Simulation summary

r²SCAN+U run on Mo3O8 [No. 4] finished: largest atomic moment = 1.29 μB, magnetisation = 0.00 T
DFT (r2SCAN) run on YZr3Ru4 [R-3m] finished: field gradient Vzz (Y) = 0.44 ×10²¹ V/m², field gradient's asymmetry (Y) = 0.00
DFT (PBEsol) run on strontium orthostannate [No. 64], -2% biaxial strain in the (100) plane finished: energy relative to the unstrained cell = 9.220 meV/atom, mean in-plane stress, positive in tension = -5.145 GPa
r²SCAN+U+rVV10 run on KMnTiCl6 [No. 15] finished: electron mass (at 4° from the normal to the bc plane) = 7.6 m_e, electron mass (at 4° from c) = 40 m_e
r²SCAN+rVV10 run on Li8NpTe6 [R-3] finished: electron mass (in the ab plane) = 7.7 m_e, electron mass (along c) = 8.2 m_e
DFT (r2SCAN) run on NdCrOSe2 [No. 12], at 600 K finished: frequency below which heat is carried (50%) = 67 cm-1, frequency below which heat is carried (90%) = 151 cm-1
DFT (r2SCAN) run on Sc4SiAsTe2 [P2/m] finished: electrons per atom (filled shells, As 4p) = 4.1, band centre from the Fermi level (filled shells, As 4p) = -3.26 eV, electrons per atom (filled shells, Te 5s) = 1.7, band centre from the Fermi level (filled shells, Te 5s) = -12.24 eV, electrons per atom (filled shells, Te 5p) = 4.7, band centre from the Fermi level (filled shells, Te 5p) = -3.85 eV
DFT (r2SCAN) run on Eu2PBr [No. 166], (11-20)-oriented surface, 8.4 Å film finished: spin polarisation near the Fermi level = 99.98 %, largest spin moment on one atom = 6.600 μB
r²SCAN+rVV10 run on spinel ZnRh2O4(111) with an orthorhombic WTe2(001) overlayer (remark: this method failed a lab check: work of separation) finished: work of separation = 1.25 J/m²
DFT (r2SCAN) run on La2Ni5Ga4 [Fmmm] finished: net magnetic moment = 0.0 μB/atom
r²SCAN+SOC run on ordered Bi2Se2.5S0.5 [No. 12] (remark: The undoped crystal's own electrons and holes change the coefficient by 10 μV/K or more up to 10²⁰ per cm³ at 300 K, up to 10²¹ at 600 K and up to 10²¹ at 900 K, and the second set's often at heavier doping and lower temperature too. Those values, of which some even have their sign reversed, hang on the overlap, and on giving electrons and holes the same relaxation time. r2SCAN can close a real gap. HSE06 gives these bands a gap of 0.07 eV) finished: undoped Seebeck coefficient with scattering by density of states (300 K) = -64 μV/K, undoped Seebeck coefficient with scattering by density of states (600 K) = -75 μV/K, undoped Seebeck coefficient with scattering by density of states (900 K) = -82 μV/K
r²SCAN+SOC run on orthorhombic silver indium sulfide (remark: The undoped crystal's own electrons and holes change the coefficient by 10 μV/K or more up to 10¹⁸ per cm³ at 900 K, and the second set's often at heavier doping and lower temperature too. Those values hang on the gap, and on giving electrons and holes the same relaxation time. r2SCAN usually makes a gap too narrow. HSE06 gives these bands a gap of 1.61 eV) finished: undoped Seebeck coefficient (a, 600 K) = -604 μV/K, undoped Seebeck coefficient (a, 900 K) = -431 μV/K, undoped Seebeck coefficient (b, 600 K) = -689 μV/K, undoped Seebeck coefficient (b, 900 K) = -468 μV/K, undoped Seebeck coefficient (c, 600 K) = -689 μV/K, undoped Seebeck coefficient (c, 900 K) = -455 μV/K
r²SCAN with HSE06 band edges run on RhSbP [No. 14], phosphorus-site oxygen finished: emission width at 300 K (hole capture at charge 0) = 0.21 eV
DFT (r2SCAN) run on Ba3SrIrO6 [No. 167], (11-20)-oriented surface, top layer 2 Ba, then 2 O finished: outer atoms move out from slab middle (Ba) = -0.21 Å
DFT (r2SCAN) run on neodymium arsenate [No. 88] finished: mean phonon frequency (Nd) = 143 cm-1, mean phonon frequency (As) = 333 cm-1, mean phonon frequency (O) = 463 cm-1
DFT (PBEsol) run on FeCoB2 [Pmc21] finished: net magnetic moment = 0.3 μB/atom
hybrid DFT (HSE06) run on ordered ZnS0.5Se0.25Te0.25 [No. 8] finished: calculated smallest direct gap = 2.022 eV
DFT (r2SCAN) run on lead magnesium tungstate [No. 225], (110)-oriented surface, top layer 2 O, then Pb2MgWO2, from the bulk band edges finished: surface electron affinity = 3.8 eV
Boltzmann equation in the hybrid HSE06 run on indium gallium zinc oxide [No. 160], temperature: 300, grain: 20 finished: mean lattice thermal conductivity at 300 K by the Boltzmann equation in HSE06 = 22.63 W/(m K), lattice thermal conductivity in its worst direction at 300 K by the Boltzmann equation in HSE06 = 17.58 W/(m K), ratio of the best direction's lattice thermal conductivity to the worst's at 300 K by the Boltzmann equation in HSE06 = 1.43, mean width of the phonons, as a share of their frequency, at 300 K by the Boltzmann equation in HSE06 = 1.44 %, share of the lattice thermal conductivity that is tunnelling between modes at 300 K by the Boltzmann equation in HSE06 = 1.13 %, mean lattice thermal conductivity in HSE06 at 300 K in grains of 20 nm = 5.65 W/(m K)
r²SCAN+U run on CrTiMoO6 [No. 102], (110)-oriented surface, top layer 3 O, then Cr2Ti2Mo2O6 finished: moment within spheres of topmost atoms (Cr) = 2.37 μB
HSEsol run on SrMn2As2 [No. 164] finished: volume = 23 Å³/atom
DFT (r2SCAN) run on Ta5Ni [C2/m] finished: width of hyperbolic range = 0.00 eV, mean interband ε2 from 800 to 2500 nm = 56
optPBE-vdW run on MgPtCuTl [F-43m] finished: lowest optical phonon at the zone centre (negative if imaginary) = 66.68 cm⁻¹
DFT (r2SCAN) run on K7(P6O18)(NO3)·H2O [No. 1] finished: nearest neighbours (H–O) = 0.97 Å, nearest neighbours (N–O) = 1.24 Å, nearest neighbours (P–O) = 1.48 Å, nearest neighbours (K–O) = 2.64 Å